Formula; Symmetry; Case; Functional; Relative change in the (010) interplanar spacing [%]
AlGaMgSeSTe₂; P1; biaxial ε∥ = +1%, (010) plane; r²SCAN; -0.899